Zn2HgTe3 (Cc, no. 9) by r2SCAN+rVV10 => lattice contribution to the thermal conductivity at room temperature, maximized over direction (Boltzmann equation, r2SCAN functional) 1.87 W/m-K
MgTeO4 (Pbcn, no. 60) by r2SCAN meta-GGA => lattice contribution to the thermal conductivity at room temperature, maximized over direction (Boltzmann equation, r2SCAN functional) 10.30 W/m-K
Cd2Te3O8 (C2/c, no. 15), temperature: 300 by r2SCAN meta-GGA => lattice contribution to the thermal conductivity at room temperature, maximized over direction (Boltzmann equation, r2SCAN functional) 1.90 W/m-K, average LTC at room temperature excluding isotope scattering, from r2SCAN Boltzmann transport calculations 1.33 W/m-K, r2SCAN BTE 4ph share of heat-carrying phonon scattering at room temperature 16.8 %, r2SCAN BTE mean free path Λ50 at 50% thermal conductivity accumulation at room temperature 13.9 nm, lattice thermal conductivity κa at room temperature from r2SCAN BTE calculations 1.52 W/m-K, lattice thermal conductivity along the b axis at room temperature (BTE, r2SCAN) 1.08 W/m-K
Zn3BeS4 (Pmn21), temperature: 300 by r2SCAN meta-GGA => lattice contribution to the thermal conductivity at room temperature, maximized over direction (Boltzmann equation, r2SCAN functional) 17.39 W/m-K, average LTC at room temperature excluding isotope scattering, from r2SCAN Boltzmann transport calculations 18.18 W/m-K, r2SCAN BTE 4ph share of heat-carrying phonon scattering at room temperature 9.0 %, r2SCAN BTE mean free path Λ50 at 50% thermal conductivity accumulation at room temperature 310.1 nm, lattice thermal conductivity κa at room temperature from r2SCAN BTE calculations 17.05 W/m-K, lattice thermal conductivity along the b axis at room temperature (BTE, r2SCAN) 17.38 W/m-K
SrSeO4 (I4_1/a, no. 88), temperature: 300 by r2SCAN meta-GGA => lattice contribution to the thermal conductivity at room temperature, maximized over direction (Boltzmann equation, r2SCAN functional) 3.88 W/m-K, average LTC at room temperature excluding isotope scattering, from r2SCAN Boltzmann transport calculations 3.55 W/m-K, r2SCAN BTE 4ph share of heat-carrying phonon scattering at room temperature 7.6 %, r2SCAN BTE mean free path Λ50 at 50% thermal conductivity accumulation at room temperature 13.3 nm, lattice thermal conductivity κa at room temperature from r2SCAN BTE calculations 3.88 W/m-K, lattice thermal conductivity along the b axis at room temperature (BTE, r2SCAN) 3.88 W/m-K
Ca3GeN3 (R-3, no. 148) by r2SCAN meta-GGA => lattice contribution to the thermal conductivity at room temperature, maximized over direction (Boltzmann equation, r2SCAN functional) 7.13 W/m-K
PdSr2O3 (C2/c, no. 15), temperature: 300 by r2SCAN meta-GGA => lattice contribution to the thermal conductivity at room temperature, maximized over direction (Boltzmann equation, r2SCAN functional) 2.30 W/m-K, average LTC at room temperature excluding isotope scattering, from r2SCAN Boltzmann transport calculations 2.09 W/m-K, r2SCAN BTE 4ph share of heat-carrying phonon scattering at room temperature 26.3 %, r2SCAN BTE mean free path Λ50 at 50% thermal conductivity accumulation at room temperature 3.9 nm, lattice thermal conductivity κa at room temperature from r2SCAN BTE calculations 2.08 W/m-K, lattice thermal conductivity along the b axis at room temperature (BTE, r2SCAN) 1.84 W/m-K
orthorhombic GaLaO3 by r2SCAN meta-GGA => lattice contribution to the thermal conductivity at room temperature, maximized over direction (Boltzmann equation, r2SCAN functional) 5.45 W/m-K